Calculated properties

compound  symmetry  functional  correction by the RPA to the energy above the start [meV per atom]  energy above the start by the RPA [meV per atom]
AlVO4-type AlPO4  P-1  the RPA on two polymorphs  0.0  0.0